Calculated properties

Ba3Ga3N5 (P-1) by DFT-r2SCAN => electron mass (at 5° from [10−1]) 0.21 m_e, electron mass (at 29° from [101]) 0.28 m_e, electron mass (at 6° from b) 0.30 m_e
SrSiTeO6 (P312, #149) by DFT-r2SCAN => electron mass (in the ab plane) 0.49 m_e, electron mass (along c) 0.88 m_e
Cs2PbZr3O8 (R3m, #160) by DFT-r2SCAN => electron mass (in the ab plane) 0.62 m_e, electron mass (along c) 1.1 m_e
scandium(III) telluride (Immm, #71) by r2SCAN+rVV10 => electron mass (along a) 0.23 m_e, electron mass (along c) 0.45 m_e, electron mass (along b) 1.0 m_e
HfNb3O6 (R-3, #148) by DFT-r2SCAN => electron mass (in the ab plane) 5.6 m_e, electron mass (along c) 5.1 m_e
K2ThRe2N6 (C2/m, #12) by DFT-r2SCAN => electron mass (along b) 0.49 m_e, electron mass (along c) 0.65 m_e, electron mass (normal to the bc plane) 12 m_e
C18H36I20N4 (P-1, #2) by r2SCAN+rVV10 => electron mass (along a) 0.15 m_e
Ca2FeTaO6 (P2_1/c, #14) by r2SCAN+U => electron mass (along b) 2.8 m_e, electron mass (at 20° from the normal to the bc plane) 4.3 m_e, electron mass (along [10−1]) 38 m_e
TlSn2VBr8 (P-1, #2) by r2SCAN+U+rVV10 => electron mass (at 2° from b) 1.9 m_e, electron mass (at 5° from c) 20 m_e
Cd4GeSe6 (Cc, #9) by r2SCAN+rVV10 => electron mass (at 11° from [10−1]) 0.17 m_e, electron mass (at 11° from [101]) 0.18 m_e, electron mass (along b) 0.19 m_e
CsKPoO3 (P-3m1, #164) by DFT-r2SCAN => electron mass (in the ab plane) 1.1 m_e, electron mass (along c) 3.3 m_e
SrZnIrO5 (C2/c, #15) by DFT-r2SCAN => electron mass (at 2° from c) 0.78 m_e, electron mass (at 2° from the normal to the bc plane) 4.9 m_e, electron mass (along b) 5.2 m_e
Ag2MnFe2(PO4)3 (C2/c) by r2SCAN+U => electron mass (along b) 5.6 m_e, electron mass (along c) 20 m_e
CuTaO3 (R-3, #148) by DFT-r2SCAN => electron mass (in the ab plane) 1.8 m_e, electron mass (along c) 4.8 m_e
Rb3Pr3P4S16 (P-1, #2) by r2SCAN+rVV10 => electron mass (at 15° from [111]) 1.9 m_e, electron mass (at 21° from [10−1]) 28 m_e
B-type scandium oxide by DFT-r2SCAN => electron mass (at 11° from a) 1.9 m_e, electron mass (along b) 4.2 m_e, electron mass (at 11° from the normal to the ab plane) 5.1 m_e